{"formula": "triclinic Al15Mg24N32Sc", "sg": "P1", "xc": "r2SCANh", "volume of the unit cell [Å³]": 780.5, "number of atoms in the cell": 72}